DFT results

| Crystal | Symmetry | System | expt. | Theory | Remark | Result |
|---|---|---|---|---|---|---|
| ordered Hf0.5Ti0.5Mn2 | F-43m | - | - | WC | - | DOS within ~0.2 eV of E_F 1.161 states/eV per atom; near-E_F spin polarization 24.98 %; maximum atom-resolved spin moment 0.587 Bohr magnetons |
| Al3Cu4 | C2/m | - | - | HISS | - | DOS within ~0.2 eV of E_F 0.189 states/eV per atom |
| AuCu5In2 | I4/mmm | - | - | PBEsol+D3(BJ) | - | DOS within ~0.2 eV of E_F 0.275 states/eV per atom |
| AuCuPd3(001) slab | C2/c | 6.7-Å-thick slab | - | DFT (r2SCAN) | - | DOS within ~0.2 eV of E_F 1.165 states/eV per atom |
| C3OTi4 | R-3m | - | - | DFT (PBEsol) | - | DOS within ~0.2 eV of E_F 0.384 states/eV per atom |
| As2AuPdSr | P4/nmm | - | - | DFT (r2SCAN) | - | DOS within ~0.2 eV of E_F 0.288 states/eV per atom |
| CdO6PtSn2 | Cmmm | at p = 1.5 GPa | - | rev-vdW-DF2 | - | DOS within ~0.2 eV of E_F 0.079 states/eV per atom |
| CuNiO6 | R-3 | cell parameters taken from NiCuF6 | - | DFT (LDA) | - | DOS within ~0.2 eV of E_F 1.264 states/eV per atom |
| Cr2FeAl | Pmmm | +2.4% biaxial strain in the (001) plane, other dimensions held | - | SCAN+rVV10 | doubtful | DOS within ~0.2 eV of E_F 0.501 states/eV per atom; average Fermi velocity 2.979 10⁵ m/s; near-E_F spin polarization -53.21 %; maximum atom-resolved spin moment 2.975 Bohr magnetons; E(ε) − E(0) 17.90 meV per atom; average in-plane normal stress (+ tensile, − compressive) 3.142 GPa |
| Co2Mo2Nb3 | R-3m | - | - | DFT (PBEsol) | - | DOS within ~0.2 eV of E_F 1.098 states/eV per atom; near-E_F spin polarization 5.04 %; maximum atom-resolved spin moment 1.244 Bohr magnetons |
| Mo4NbW2 | C2/m | at p = 8 GPa | - | DFT (r2SCAN) | - | DOS within ~0.2 eV of E_F 0.447 states/eV per atom |
| Al5Cu3NiRh | P4mm | - | - | hybrid DFT (HSE06) | - | DOS within ~0.2 eV of E_F 0.238 states/eV per atom |
| ScTeY(100) slab | P4/nmm | 12.6-Å-thick slab | - | DFT (PBEsol) | - | DOS within ~0.2 eV of E_F 0.951 states/eV per atom |
| Co2NiPt | Pmmm | - | - | DFT (PBEsol) | - | DOS within ~0.2 eV of E_F 1.120 states/eV per atom; average Fermi velocity 2.780 10⁵ m/s; near-E_F spin polarization -70.40 %; Voigt–Reuss–Hill shear modulus 119.9 GPa; isotropic Young's modulus in the Voigt–Reuss–Hill (VRH) scheme 308.8 GPa; maximum atom-resolved spin moment 1.737 Bohr magnetons |
| TiTa2Ru4Al | - | (110) film, about 9 Å thick, with Ga for the outermost Al | - | hybrid DFT (HSE06) | - | DOS within ~0.2 eV of E_F 0.280 states/eV per atom |
| SiMnSe4 | C2/m | - | - | rVV10+SOC | - | DOS within ~0.2 eV of E_F 0.248 states/eV per atom; maximum atom-resolved spin moment 2.822 Bohr magnetons; maximum absolute local orbital moment 0.036 Bohr magnetons |
| Co2MnSn | Fm-3m | ε_biax = -3% in the (001) plane | unstrained Co2MnSn (L2_1, Fm-3m): ordered moment = 3.6 μB (for Mn) | PBEsol+SOC | - | DOS within ~0.2 eV of E_F 0.352 states/eV per atom; maximum atom-resolved spin moment 3.128 Bohr magnetons; maximum absolute local orbital moment 0.032 Bohr magnetons |
| CuPd2Pt3 | P-3m1 | - | - | DFT (LDA) | - | DOS within ~0.2 eV of E_F 1.560 states/eV per atom |
| BaBrPtSr | P2_1/m | - | - | optB86b-vdW | - | DOS within ~0.2 eV of E_F 0.389 states/eV per atom |
| GaHf2 | I4/mmm | - | - | N12 | - | DOS within ~0.2 eV of E_F 0.443 states/eV per atom; average Fermi velocity 5.249 10⁵ m/s |
| Ir5Ni3 | I-4m2 | -2.4% biaxial strain in the (001) plane, other dimensions held | - | HISS+SOC | - | DOS within ~0.2 eV of E_F 0.794 states/eV per atom |
| AgCoCuNi | Pmm2 | [001] axis strained uniaxially by -0.5% | - | DFT (LDA) | - | DOS within ~0.2 eV of E_F 1.149 states/eV per atom; average Fermi velocity 2.376 10⁵ m/s; near-E_F spin polarization -64.42 %; maximum atom-resolved spin moment 1.548 Bohr magnetons; MAE per atom (> 0 for easy axis) 0.070 meV per atom; magnetocrystalline anisotropy constant K (K > 0 for an easy axis) 0.948 MJ/m³ |
| C2N3Ti5 | Immm | ε_biax = -1.5% in the (001) plane | - | DFT (PBEsol) | - | DOS within ~0.2 eV of E_F 0.344 states/eV per atom; E(ε) − E(0) 8.696 meV per atom; average in-plane normal stress (+ tensile, − compressive) -9.908 GPa |
| Ag6Au2Bi | Immm | at p = 6 GPa | - | r2SCAN+SOC | doubtful: the k-mesh, or the interpolation on it, may be too coarse | DOS within ~0.2 eV of E_F 0.234 states/eV per atom |
| In3BAs4 | R-3m | at 6 GPa | - | DFT (r2SCAN) | - | DOS within ~0.2 eV of E_F 0.429 states/eV per atom |
| AlNbTi | Imma | cell parameters taken from NbVAl | - | DFT (LDA) | - | DOS within ~0.2 eV of E_F 0.931 states/eV per atom |
| Cu3Ta | Pm-3m | - | - | HSE12 | - | DOS within ~0.2 eV of E_F 0.746 states/eV per atom; average Fermi velocity 3.216 10⁵ m/s; second-order elastic constant C11 122.5 GPa; second-order elastic constant C12 170.8 GPa; second-order elastic constant C44 49.99 GPa |
| GdCrO4 | - | (110) film, about 10 Å thick | - | DFT (r2SCAN) | - | DOS within ~0.2 eV of E_F 0.434 states/eV per atom; near-E_F spin polarization 100 %; maximum atom-resolved spin moment 6.765 Bohr magnetons |
| TiRh | P4/mmm | - | - | HSEsol | - | DOS within ~0.2 eV of E_F 0.747 states/eV per atom; average Fermi velocity 5.588 10⁵ m/s |
| La3B2C2N2 | C2/m | -0.5% biaxial strain in the (100) plane | - | DFT (PBEsol) | - | DOS within ~0.2 eV of E_F 0.221 states/eV per atom; E(ε) − E(0) 0.461 meV per atom; average in-plane normal stress (+ tensile, − compressive) -0.900 GPa |
| γ-FeSi2 | - | ε_biax = +1% in the (111) plane | - | DFT (LDA) | - | DOS within ~0.2 eV of E_F 0.859 states/eV per atom; average Fermi velocity 4.065 10⁵ m/s |
| WNb2 | P-1 | on the lattice of WMo2 | - | DFT (PBEsol) | - | DOS within ~0.2 eV of E_F 0.763 states/eV per atom |